LAK gives ZnTe [F-43m] (at 1 GPa) an electron effective mass m* of 0.12 m0. Experiment gives ZnTe (F-43m) at ambient pressure an electron mass of 0.12 m_e (weighted average over directions).